Q: What does GGA-PBEsol give for Ca2Y3Ge3 [P63/mcm]?
A: The unit cell volume is 399.7 Å³ and the number of atoms in the cell is 16.

Q: What does GGA-PBEsol give for WMoSi3C5 [R3m]?
A: The volume of the unit cell (hexagonal axes, 30 atoms) is 337.9 Å³.

Q: What does GGA-PBE give for orthorhombic Ru₇Co [Pmmm, orthorhombic]?
A: The unit cell volume (Z = 1) is 107.7 Å³.

Q: What does r2SCAN+D4 give for GaS [Pnnm]?
A: The unit-cell volume is 176.9 Å³ and the number of atoms in the cell is 8.

Task: estimate the r²SCAN result for cubic sodium arsenide [Fm3̄m, cubic].
Answer: unit cell volume (16 atoms) 355.1 Å³

Q: What does LDA give for c-hafnium oxide?
A: The volume of the conventional unit cell is 124.3 Å³ and the number of atoms in the cell is 12.

Task: estimate the AM05 result for epsilon-Ti2N [P42/mnm].
Answer: unit cell volume 72.30 Å³ and number of atoms in the cell 6

Q: What does LDA give for monoclinic Zr₄Sc₂C₃ [C2/m, monoclinic]?
A: The volume of the unit cell is 297.1 Å³ and the number of atoms in the cell is 18.

Q: What does revPBE+D3 give for EuMnO3 [Pnma]?
A: The conventional cell volume (Z = 4) is 224.4 Å³ and the volume per atom is 11.22 Å³.

Q: What does HSE give for tetragonal Ga₃AlN₄ [I4̄2m, tetragonal]?
A: The conventional cell volume is 177.9 Å³ and the number of formula units Z is 2.

Task: estimate the GGA-PBEsol result for cubic PdAu [Fd3̄m, cubic].
Answer: unit cell volume 503.5 Å³ and number of atoms in the cell 32

Q: What does r²SCAN give for LaIrSi3 [I4mm]?
A: The unit cell volume is 181.4 Å³ and the number of formula units Z is 2.

Q: What does GGA-PBEsol give for MgO [Fm-3m]?
A: The cell volume (Z = 4) is 75.12 Å³.

Task: estimate the vdW-DF2 result for CuAgGa4As2Te4 [C222].
Answer: unit-cell volume 752.5 Å³ and number of formula units Z 2

Task: estimate the r2SCAN+rVV10 result for rhombohedral Ba₃YScS₆ [R3̄c, rhombohedral].
Answer: unit cell volume (hexagonal axes) 1739 Å³ and number of formula units Z 6

Task: estimate the PET-MAD-S 1.6 (machine-learned potential) result for monoclinic NaBi₂S₃F [P2₁/m, monoclinic].
Answer: unit cell volume (Z = 2) 324.4 Å³

Task: estimate the GGA-PBE result for Mg3GaBN4 [P2/m].
Answer: unit cell volume 222.7 Å³ and number of formula units Z 2

Q: What does GGA-PBE give for monoclinic In₃Al₃Sb₃PAs₂ [Cm, monoclinic]?
A: The unit-cell volume is 700.1 Å³ and the number of atoms in the cell is 24.

Q: What does GGA-PBEsol give for monoclinic Hf₂CoAu [P2₁/m, monoclinic]?
A: The volume of the unit cell (8 atoms) is 138.6 Å³.

Q: What does r2SCAN+rVV10 give for hexagonal RbLu₂ScO₅ [P6̄m2, hexagonal]?
A: The volume of the unit cell (Z = 1) is 129.9 Å³ and the volume per atom is 14.43 Å³.

Q: What does r²SCAN give for UPt2P2 [P4/nmm]?
A: The cell volume V (10 atoms) is 173.8 Å³ and the volume per atom is 17.38 Å³.

Task: estimate the GGA-PBEsol result for GaAl4P5 [Imm2].
Answer: volume of the conventional unit cell (20 atoms) 408.0 Å³

Q: What does r²SCAN give for tetragonal Sr₂CuSb [I4/mmm, tetragonal]?
A: The unit-cell volume (8 atoms) is 241.5 Å³.

Task: estimate the GGA-PBE result for CrGa4 [C2/m].
Answer: volume of the unit cell (Z = 2) 161.3 Å³ and volume per atom 16.13 Å³

Task: estimate the r²SCAN result for monoclinic In₂F₃ [C2/m, monoclinic].
Answer: volume of the conventional unit cell 359.8 Å³ and number of atoms in the cell 20

Q: What does r²SCAN give for cubic Mg₄P₆N₁₂Te [I4̄3m, cubic]?
A: The volume of the unit cell is 595.2 Å³, the number of atoms in the cell is 46 and the volume per atom is 12.94 Å³.

Task: estimate the r²SCAN result for trigonal Cr₅HfNb₆Se₁₈ [P3̄1m, trigonal].
Answer: conventional cell volume 618.0 Å³ and number of atoms in the cell 30

Task: estimate the HSE result for CaZr(SO4)3 [R3c].
Answer: unit cell volume (hexagonal axes) 1648 Å³ and number of formula units Z 6

Q: What does GGA-PBEsol give for rhombohedral BeCd₂Zn₅Se₈ [R3m, rhombohedral]?
A: The unit-cell volume (hexagonal axes, 48 atoms) is 1105 Å³.

Q: What does r2SCAN+rVV10 give for tetragonal CsPbI₂Cl [P4/mmm, tetragonal]?
A: The cell volume V (Z = 1) is 222.7 Å³.

Task: estimate the r²SCAN result for cubic MgMnCu₄ [F4̄3m, cubic].
Answer: unit cell volume (24 atoms) 324.0 Å³

Q: What does GGA-PBE give for hexagonal Sc₅Sn₃ [P6₃/mcm, hexagonal]?
A: The unit cell volume is 377.3 Å³ and the number of formula units Z is 2.